Computed values

At the r²SCAN level, SrHgAl (Imm2) shows a permittivity at 633 nm (ε1) of 0.23 and a permittivity at 633 nm (ε2) of 26.
At the r²SCAN level, La2Pd4InSi3 (P-4m2) shows a permittivity at 633 nm (ε1) of -2.7 and a permittivity at 633 nm (ε2) of 13.
At the r²SCAN level, Y4Au3In (P4/mmm) shows a permittivity at 633 nm (ε1) of -0.64 and a permittivity at 633 nm (ε2) of 11.
At the r²SCAN level, Sc$_3$Ag (Immm) shows a permittivity at 633 nm (ε1) of -1.5 and a permittivity at 633 nm (ε2) of 15.
According to r²SCAN, TiVPt$_2$ (P4/mmm) has a permittivity at 633 nm (ε1) of -5.1 and a permittivity at 633 nm (ε2) of 35.
According to r²SCAN, ZrAu$_2$ (P6/mmm) has a permittivity at 633 nm (ε1) of -5.3 and a permittivity at 633 nm (ε2) of 23.
According to r²SCAN, TaRhPt$_2$ (I4/mmm) has a permittivity at 633 nm (ε1) of 13 and a permittivity at 633 nm (ε2) of 19.
At the r²SCAN level, CaMgZn (Pbcm) shows a permittivity at 633 nm (ε1) of -16 and a permittivity at 633 nm (ε2) of 11.